compound	space group	method	result
L12 Fe3Ga	Pm-3m	rSCAN	unit cell volume (Z = 1) 47.98 Å³; volume per atom 12.00 Å³
TiGe	P213	GGA-PBEsol	unit cell volume (Z = 4) 127.3 Å³
K2ZnSbH	P2_1/m	r2SCAN+rVV10	unit-cell volume (10 atoms) 282.8 Å³; volume per atom 28.28 Å³
ThPt	Cmcm	MACE-MPA-0 (machine-learned potential)	unit-cell volume 196.7 Å³; number of formula units Z 4
Mg4SSe3	Amm2	GGA-PBEsol	cell volume V 403.2 Å³; number of formula units Z 2; volume per atom 25.20 Å³
B1 zirconium mononitride	-	LDA	cell volume V 93.01 Å³; number of formula units Z 4; volume per atom 11.63 Å³
AgCrZrS4	Imma	r²SCAN	unit-cell volume 576.2 Å³; number of formula units Z 4
VTiCN	R3m	GGA-PBEsol	cell volume V (hexagonal axes) 108.9 Å³; number of atoms in the cell 12